Compound & Space group & System & Functional & Result \\
\hline
HfPd$_3$ & Pm$\bar{3}$m & - & r²SCAN & VRH Poisson's ratio 0.300; longitudinal sound velocity v$_l$ (polycrystalline) 4.958 km/s; S-wave velocity of the polycrystalline material 2.648 km/s; elastic-constant Debye temperature T$_D$ 351.3 K \\
Cr$_2$Sc$_2$Ba$_3$As$_2$O$_5$ & I4/mmm & -2% (100) biaxial strain & r²SCAN & density of electronic states g(E) within roughly 0.4 eV on either side of the Fermi level 0.263 states/eV per atom; largest single-site spin moment (m$_{max}$) 3.418 μB; strain energy E$_s$ 5.425 meV atom⁻¹; mean in-plane normal stress in the tension-positive convention -2.470 GPa \\
IrRhSr$_6$ & Amm2 & - & r2SCAN+rVV10 & DOS(E$_F$) (with SOC) 0.61 per eV per atom \\
Fr2NaGdBr6 & Fm-3m & - & r2SCAN+rVV10 & absolute local spin moment on Gd including SOC 6.94 μB; spin contribution to the total magnetic moment with SOC 6.97 μB per formula unit \\
InZrSc & P6$_3$/mmc & - & r²SCAN & average volume per atom 23 Å3/atom \\
RuV$_3$Ti$_2$ & P6$_3$/mmc & - & r²SCAN & EFG tensor eigenvalue V$_{zz}$ for Ti -1.13 ×10²¹ V/m²; EFG asymmetry parameter η at the Ti site 0.00; absolute value of eQV_zz/h at the titanium nucleus 6.76 MHz; frequency of the uppermost Ti NQR line 1.45 MHz; EFG tensor eigenvalue V$_{zz}$ for V 1.11 ×10²¹ V/m²; EFG asymmetry parameter η at the V site 0.69 \\
ZnCa$_2$NSb & P2$_1$/m & (100) biaxial strain, ε$_∥$ = +1%, ε$_⊥$ = 0 & HSE06 & computed E$_g$ (direct) 1.458 eV; strain energy E$_s$ 1.967 meV atom⁻¹; mean in-plane normal stress in the tension-positive convention 1.244 GPa \\
Sr5AuZn4 & P4/mmm & - & r²SCAN & computed bandgap 0.0 eV \\